Simulation summary

Compound; Space group; Theory; Result
BaPt3Si; P4mm; r²SCAN; volume of the conventional unit cell (5 atoms) 98.65 Å³
C12H12N2Se2; P-1; rVV10; "cell volume V (28 atoms) 296.2 Å³; volume per atom 10.58 Å³"
ScZrAl; I4mm; r²SCAN; volume of the conventional unit cell (6 atoms) 125.8 Å³
InLiS; P4/mmm; MACE-MPA-0 (machine-learned potential); "cell volume (Z = 1) 67.84 Å³; volume per atom 22.61 Å³"
CoPd5C2; C2; HSE; "volume of the unit cell (Z = 2) 198.0 Å³; volume per atom 12.37 Å³"
V2MnPd8; C2/m; r²SCAN; "unit-cell volume 323.5 Å³; number of atoms in the cell 22"
ZrNbMo2Si2; Pmn21; r²SCAN; "volume of the unit cell 193.7 Å³; number of formula units Z 2"
Li2CuN; Pbcm; HSE; cell volume V (Z = 4) 177.6 Å³
Y2Al2GeSi; Amm2; GGA-PBEsol; conventional cell volume (12 atoms) 234.0 Å³
zircon-type holmium arsenate; -; r²SCAN; "conventional cell volume 309.4 Å³; number of atoms in the cell 24; volume per atom 12.89 Å³"
TiRu2Al; P4/mmm; GGA-PBEsol; "volume of the conventional unit cell 54.67 Å³; number of formula units Z 1"
Ag6Ge2O7; P2_1; HSE; "unit cell volume (Z = 4) 904.8 Å³; volume per atom 15.08 Å³"
MnPtP; F-43m; PET-OMat-S (machine-learned potential); unit cell volume (Z = 4) 200.6 Å³
KAg2SbSe3S; Cm; GGA-PBEsol; "cell volume (16 atoms) 430.8 Å³; volume per atom 26.92 Å³"
Nb2WCu2Al4; Cm; GGA-PBEsol; cell volume (Z = 2) 267.1 Å³
Ca2In3GaTe8; Pm; HSEsol; "volume of the unit cell 455.0 Å³; number of atoms in the cell 14"
Sr3Cd2As4; C2/m; r2SCAN+rVV10; unit cell volume (18 atoms) 475.7 Å³
In3MoO6; P1; r2SCAN+U; "cell volume V 131.3 Å³; number of atoms in the cell 10"
TlCrF6; R-3; SevenNet-0 (machine-learned potential); volume of the conventional unit cell (hexagonal axes, 24 atoms) 380.8 Å³
Ga3AlN4; Pmn21; HSE; "volume of the unit cell 203.4 Å³; number of formula units Z 2; volume per atom 12.71 Å³"
TaV2CN2; Amm2; r²SCAN; "cell volume 114.9 Å³; number of formula units Z 2"
TaWMoAs3; P3m1; optB86b-vdW; unit cell volume (Z = 1) 99.71 Å³
zinc phosphorus trisulfide (Zn2P2S6); C2/m; r²SCAN; "volume of the conventional unit cell 415.8 Å³; number of formula units Z 2"
BaSrPb2O6; Imm2; WC; "cell volume 314.2 Å³; number of formula units Z 2"
TiVCo2Sb2; I-42d; r²SCAN; "unit cell volume (Z = 4) 397.2 Å³; volume per atom 16.55 Å³"
Co4Sb3AsS4; R3; GGA-PBEsol; "unit-cell volume (hexagonal axes) 554.5 Å³; number of formula units Z 3; volume per atom 15.40 Å³"
ZrTiSi4; F222; MACE-MPA-0 (machine-learned potential); "conventional cell volume 366.1 Å³; number of formula units Z 4"
MgMn3Ni3Ir; R-3m; r²SCAN; cell volume (hexagonal axes, Z = 3) 314.4 Å³
MnVF6; P-1; r2SCAN+U; "cell volume V 106.1 Å³; number of formula units Z 1"
Ti2V4Pd3; Fmm2; MACE-MPA-0 (machine-learned potential); cell volume V (36 atoms) 535.1 Å³
Ta6AlGe; Pm-3; r²SCAN; unit-cell volume (Z = 1) 137.6 Å³
AuAgSc2; Fm-3m; GGA-PBE; "conventional cell volume 318.8 Å³; number of atoms in the cell 16; volume per atom 19.93 Å³"